Task: estimate the r2SCAN+U result for FeZnO<sub>2</sub> (Pmc2<sub>1</sub>).
Answer: cell volume 97.44 Å³ and number of formula units Z 2

Q: What does PBEsol give for CuAgLiTe<sub>2</sub> (C2/m)?
A: The cell volume is 254.5 Å³ and the number of formula units Z is 2.

Q: What does EAM (force field) give for CuTa (Pm-3m)?
A: The cell volume (Z = 1) is 29.08 Å³.

Task: estimate the rMS-RPBEl result for MoB<sub>3</sub> (R-3m).
Answer: cell volume (hexagonal axes, 24 atoms) 204.4 Å³